Computed values

Task: estimate the r2SCAN result for ordered Ba₀.₅Ca₀.₅GaSi [P6₃/mmc].
Answer: intraband plasma frequency 3.59 eV, rms Fermi velocity ⟨v_F²⟩^(1/2) 5.70 ×10⁵ m/s, figure of merit ρ0λ 22.0 ×10⁻¹⁶ Ω m², plasma frequency along the direction where it is lowest 2.97 eV, ħω_p (max) 3.87 eV and resistivity scaling figure of merit ρλ for the best axis 18.8 ×10⁻¹⁶ Ω m²

Task: estimate the r2SCAN with spin–orbit coupling result for Cs4Au2BiSb [Amm2].
Answer: valence-band spin splitting 16 meV, valence-band spin-splitting coefficient α 0.12 eV Å and CB spin splitting 46 meV